Simulation summary

- tetragonal AgSe₃ (space group No. 123): PET-OMAD-S (machine-learned potential) cell volume V 87.26 Å³, number of formula units Z 1
- tetragonal NbCu (space group No. 129): SCAN cell volume V (4 atoms) 60.65 Å³, volume per atom 15.16 Å³
- KCN6O2 (space group P-1): DFT (PBEsol) cell volume V (Z = 2) 263.4 Å³
- monoclinic BaRh₂Si₉ (space group No. 15): DFT (PBEsol) cell volume V 819.4 Å³, number of atoms in the cell 48
- tetragonal Ca₂Mg₃La (space group No. 123): SevenNet-0 (machine-learned potential) cell volume V (Z = 1) 187.2 Å³
- monoclinic CsScBr₄ (space group No. 14): HSE06 hybrid DFT cell volume V (24 atoms) 950.6 Å³
- trigonal indium sulfide (In₂S₃) (space group No. 164): optB86b-vdW cell volume V (10 atoms) 244.4 Å³
- trigonal LiYbAlF₆ (space group No. 163): r2SCAN meta-GGA cell volume V 214.0 Å³, number of atoms in the cell 18
- RbNbCl6 (space group C2/c): DFT (PBE) cell volume V 1133 Å³, number of formula units Z 4
- orthorhombic Ca₃VAs₃ (space group No. 62): r2SCAN+rVV10 cell volume V (Z = 4) 677.6 Å³
- monoclinic Ge₂SnCl₄F₄ (space group No. 12): rev-vdW-DF2 cell volume V 478.8 Å³, number of formula units Z 2, volume per atom 21.76 Å³
- Pb2HfZrO6 (space group Fm-3m): DFT (PBEsol) cell volume V 561.5 Å³, number of formula units Z 4
- monoclinic HgIn₄Te₂Se (space group No. 10): r2SCAN+rVV10 cell volume V 221.2 Å³, number of atoms in the cell 8
- hexagonal RuIr (space group No. 187): DFT (PBEsol) cell volume V (2 atoms) 27.40 Å³, volume per atom 13.70 Å³
- orthorhombic SrCaSi (space group No. 62): PET-OMat-S (machine-learned potential) cell volume V 364.8 Å³, number of atoms in the cell 12, volume per atom 30.40 Å³
- monoclinic Sc₆Bi₂SbTe₃ (space group No. 12): PET-OMat-S (machine-learned potential) cell volume V 630.4 Å³, number of formula units Z 2